| formula | space group | theory | remark | result |
|---|---|---|---|---|
| YCoMnF7 | P212121 | r2SCAN+U | - | unit cell volume (40 atoms) 501.2 Å³ |
| YAlN2 | C2/m | r2SCAN meta-GGA | - | unit cell volume (24 atoms) 297.8 Å³ |
| YInN2 | R-3m | PET-OMAD-S (machine-learned potential) | - | unit cell volume (hexagonal axes, 12 atoms) 160.3 Å³ |
| Fe2PdNi | P4/mmm, No. 123 | MACE-MPA-0 (machine-learned potential) | - | unit cell volume 50.98 Å³; number of formula units Z 1; volume per atom 12.74 Å³ |
| CoCuAl2 | Pmn2_1, No. 31 | EAM (force field) | doubtful: it relaxed to a cell whose proportions differ from the given one's by over 8% | unit cell volume (8 atoms) 111.8 Å³; volume per atom 13.98 Å³ |
| Ti3W3Al2C4 | P-3m1, No. 164 | DFT (PBEsol) | - | unit cell volume 147.6 Å³; number of formula units Z 1 |
| monoclinic zirconium(IV) oxide | - | DFT (PBEsol) | - | unit cell volume (12 atoms) 139.6 Å³ |
| LiInSiTe4 | I-4 | r2SCAN+rVV10 | - | unit cell volume 464.8 Å³; number of atoms in the cell 14; volume per atom 33.20 Å³ |
| NaAlSTe | Pmm2, No. 25 | MACE-MPA-0 (machine-learned potential) | - | unit cell volume (4 atoms) 115.3 Å³ |
| CaPdRuSiGe | C222_1, No. 20 | HSE06 hybrid DFT | - | unit cell volume 348.2 Å³; number of formula units Z 4 |
| CaNi(TeO3)2 | C2/c, No. 15 | r2SCAN+U | - | unit cell volume (40 atoms) 650.0 Å³ |
| VCoSi | P63/mmc | PET-OMat-S (machine-learned potential) | - | unit cell volume (6 atoms) 70.99 Å³; volume per atom 11.83 Å³ |
| CaZr2Mo | P4/mmm, No. 123 | PET-OMat-S (machine-learned potential) | - | unit cell volume 100.5 Å³; number of atoms in the cell 4 |
| Ir3Se8 | R-3 | MACE-MPA-0 (machine-learned potential) | - | unit cell volume (hexagonal axes, 33 atoms) 665.9 Å³; volume per atom 20.18 Å³ |
| LaZnPO | P4/nmm, No. 129 | r2SCAN+rVV10 | - | unit cell volume 143.0 Å³; number of formula units Z 2; volume per atom 17.87 Å³ |
| Cu12Ga3Ge | Fmm2, No. 42 | r2SCAN meta-GGA | - | unit cell volume (64 atoms) 781.5 Å³ |
| BaMg4 | I4/mmm, No. 139 | r2SCAN meta-GGA | - | unit cell volume (10 atoms) 321.8 Å³ |
| Sc3PbC | Pm-3m, No. 221 | DFT (PBEsol) | - | unit cell volume 91.50 Å³; number of formula units Z 1 |
| RuRhAl2 | P2/m, No. 10 | r2SCAN meta-GGA | - | unit cell volume (12 atoms) 158.4 Å³ |
| Mg3Hf2ZrIr3Al3 | Imm2, No. 44 | r2SCAN meta-GGA | - | unit cell volume (Z = 2) 393.1 Å³ |
| CoRhTeO6 | P-31c | r2SCAN+U | - | unit cell volume 198.7 Å³; number of atoms in the cell 18 |
| CuV8O20 | P2/m, No. 10 | r2SCAN meta-GGA | - | unit cell volume (29 atoms) 358.4 Å³ |
| TiWGe2Si2 | C2, No. 5 | MACE-MPA-0 (machine-learned potential) | - | unit cell volume 175.1 Å³; number of formula units Z 2 |
| InAl3Sb4 | P-43m, No. 215 | mBEEF | - | unit cell volume 245.3 Å³; number of formula units Z 1 |
| WC-type molybdenum mononitride | - | optB88-vdW | - | unit cell volume 20.50 Å³; number of atoms in the cell 2; volume per atom 10.25 Å³ |
| potassium pyrosulphate | C2, No. 5 | r2SCAN meta-GGA | - | unit cell volume (22 atoms) 363.4 Å³ |
| YCu3Sc2S6 | P31m, No. 157 | r2SCAN meta-GGA | - | unit cell volume (Z = 1) 225.5 Å³ |
| Bi2VAsO8 | I-4 | DFT (PBE) | - | unit cell volume (Z = 2) 314.9 Å³ |
| RbYO2 | R-3m, No. 166 | r2SCAN meta-GGA | - | unit cell volume (hexagonal axes, Z = 3) 205.0 Å³ |
| Cs2CuScCl6 | P-3m1, No. 164 | DFT (PBEsol) | - | unit cell volume 268.2 Å³; number of atoms in the cell 10 |
| VNi3 | P6_3/mmc, No. 194 | HSE06 hybrid DFT | doubtful: a missing or small moment may come from starting with too little spin, or none | unit cell volume 86.28 Å³; number of formula units Z 2 |
| KCrVO6 | P-1 | DFT (PBEsol) | - | unit cell volume 256.9 Å³; number of atoms in the cell 18 |